First-principles data

Compound & Space group & Functional & Remark & Result \\
\hline
hexagonal BaPt5 & P6/mmm & r²SCAN & - & conventional cell volume (6 atoms) 116.3 Å³ \\
monoclinic Zn2Cd2S3Se & Cm & GGA-PBEsol & - & cell volume V 362.4 Å³; number of atoms in the cell 16 \\
ThCr2Si2-type BaNi2As2 & - & r2SCAN+rVV10 & - & unit cell volume (Z = 2) 197.6 Å³ \\
Ti2CuAl & Pmmm & EAM (force field) & doubtful: it relaxed to a cell whose proportions differ from the given one's by over 8% & cell volume V (Z = 1) 64.22 Å³; volume per atom 16.06 Å³ \\
cubic KBaHf2O6 & Fm-3m & r²SCAN & doubtful & cell volume V (Z = 4) 577.9 Å³ \\
rhombohedral Ga2Al2AsSb3 & R3m & r²SCAN & - & unit cell volume (hexagonal axes) 663.5 Å³; number of atoms in the cell 24 \\
hexagonal YH3O3 & P63/m & r²SCAN & - & unit cell volume (14 atoms) 120.1 Å³ \\
trigonal Zn4B2S6O25 & P-3 & r²SCAN & - & volume of the unit cell 416.2 Å³; number of atoms in the cell 37; volume per atom 11.25 Å³ \\
germanium-II & - & r²SCAN & - & unit cell volume (4 atoms) 74.64 Å³ \\
tetragonal K2PbSnF6 & P4/mmm & GGA-PBEsol & - & cell volume (Z = 1) 208.2 Å³ \\
ZnAl2SnO6 & R3 & r²SCAN & - & cell volume (hexagonal axes) 292.0 Å³; number of formula units Z 3 \\
hexagonal MoBe2C2 & P63/mmc & r²SCAN & - & unit cell volume 80.80 Å³; number of atoms in the cell 10; volume per atom 8.080 Å³ \\
hexagonal TaV2C3 & P-62c & GGA-PBEsol & - & cell volume (Z = 2) 119.2 Å³; volume per atom 9.932 Å³ \\
rhombohedral Co3Ge2Se2 & R-3m & MACE-MPA-0 (machine-learned potential) & - & cell volume (hexagonal axes, 21 atoms) 316.0 Å³; volume per atom 15.05 Å³ \\
monoclinic AuAlS2 & P2/c & SevenNet-0 (machine-learned potential) & - & unit cell volume (8 atoms) 154.7 Å³; volume per atom 19.34 Å³ \\
tetragonal LaAlTe3 & I-4m2 & GGA-PBEsol & - & unit-cell volume 361.0 Å³; number of atoms in the cell 10 \\
orthorhombic Y2Sb & Pnma & SevenNet-l3i5 (machine-learned potential) & doubtful: it relaxed to a cell whose proportions differ from the given one's by over 8% & conventional cell volume 345.8 Å³; number of atoms in the cell 12 \\
monoclinic RbNa3S2 & C2/m & r2SCAN+rVV10 & - & volume of the unit cell 875.9 Å³; number of formula units Z 6 \\
rhombohedral neodymium gallium borate & R3 & r2SCAN+rVV10 & - & unit cell volume (hexagonal axes, Z = 3) 582.6 Å³ \\
cubic SnPtGe & F-43m & r²SCAN & - & cell volume V (12 atoms) 246.3 Å³ \\
VNi7 & P-6m2 & r²SCAN & - & unit cell volume 85.02 Å³; number of atoms in the cell 8; volume per atom 10.63 Å³ \\
SrMg5Bi4 & P-3m1 & r2SCAN+rVV10 & - & conventional cell volume 296.0 Å³; number of formula units Z 1 \\
Pb2V3O8 & C2/m & r²SCAN & - & conventional cell volume 348.7 Å³; number of atoms in the cell 26; volume per atom 13.41 Å³ \\
LaHBr2 & P63/mmc & r2SCAN+rVV10 & - & volume of the unit cell 203.3 Å³; number of atoms in the cell 8 \\